Computed values

orthorhombic hafnium germanide (HfGe) (No. 63)
functional: DFT (PBEsol)
volume of the unit cell: 142.2 Å³
number of atoms in the cell: 8
volume per atom: 17.77 Å³

diamond-cubic Ge (No. 227)
functional: GFN1-xTB (tight binding)
cell volume V (8 atoms): 195.1 Å³
volume per atom: 24.39 Å³

orthorhombic potassium silver vanadium sulfide (K2AgVS4) (No. 70)
functional: rev-vdW-DF2
unit-cell volume: 1624 Å³
number of atoms in the cell: 64

monoclinic Ca2ZnNBi (No. 11)
functional: HSEsol
volume of the conventional unit cell: 220.9 Å³
number of atoms in the cell: 10

monoclinic Ga3AlN2AsP (No. 8)
functional: DFT-LDA
unit-cell volume: 245.4 Å³
number of formula units Z: 2

tetragonal GeO (No. 87)
functional: rVV10
cell volume V: 281.9 Å³
number of atoms in the cell: 16
volume per atom: 17.62 Å³

tetragonal Mg2AsCl (No. 123)
functional: PET-MAD-S 1.6 (machine-learned potential)
cell volume V: 80.90 Å³
number of formula units Z: 1

tetragonal yttrium zinc silicide (YZnSi) (No. 109)
functional: r2SCAN meta-GGA
volume of the unit cell: 235.3 Å³
number of formula units Z: 4

rhombohedral intermetallic MoPd2 (No. 166)
functional: MS-B86bl
cell volume (hexagonal axes, 9 atoms): 134.5 Å³

orthorhombic ZrHI3 (No. 46)
functional: rev-vdW-DF2
volume of the conventional unit cell: 664.2 Å³
number of atoms in the cell: 20

monoclinic intermetallic Ba2Pd2Sn (No. 15)
functional: r2SCAN meta-GGA
volume of the conventional unit cell: 561.0 Å³
number of formula units Z: 4
volume per atom: 28.05 Å³

monoclinic Rb4BeAsP (No. 8)
functional: r2SCAN meta-GGA
unit cell volume (Z = 6): 1572 Å³